Calculated properties

When Ga3Al2SbAs4 (C2) is calculated with r²SCAN, the volume is 24.0 Å³/atom.